crystal	symmetry	method	result
copper magnesium gallium sulfide CuMg<sub>2</sub>GaS<sub>4</sub>	Pmn2<sub>1</sub>, no. 31	B3LYP	ε<sub>∞</sub> 4.69; wavenumber of the lowest optical phonon at the Γ point 61 1/cm; highest phonon frequency at Γ with the non-analytical term correction 405 1/cm
cadmium zinc sulfide CdZnS<sub>2</sub>	Cm, no. 8	HSE06 hybrid DFT	ε<sub>∞</sub> 5.19; refraction index 2.28; refractive index anisotropy (Δn) 0.021; below-gap reflectance 0.152; electronic polarizability 12.4 Å³ per formula unit
Zr3TiO8	Ia-3	HSE06 hybrid DFT	ε<sub>∞</sub> 5.18; wavenumber of the lowest optical phonon at the Γ point -71 1/cm; highest phonon frequency at Γ with the non-analytical term correction 771 1/cm
lanthanum silver selenide La<sub>5</sub>AgSe<sub>8</sub>	I-4, no. 82	HSE06 hybrid DFT	ε<sub>∞</sub> 8.16; refraction index 2.86; refractive index anisotropy (Δn) 0.020; below-gap reflectance 0.232; electronic polarizability 61.8 Å³ per formula unit